Compound; Space group; System; Theory; Result
Cr₃MnCu₂S₈; Pmna, #53; -; DFT-r2SCAN; "Cu magnetic moment -0.17 μ_B; Mn magnetic moment 3.20 μ_B"
SnCdCu₂Se₃S; Cm, #8; mobile electrons; HSE06 + spin-orbit coupling; "thermopower at 600 K for a doping level of 1e+18 cm⁻³ -303 μV K⁻¹; thermopower at 600 K for a doping level of 1e+19 cm⁻³ -133 μV K⁻¹; thermopower at 600 K for a doping level of 1e+20 cm⁻³ -50 μV K⁻¹"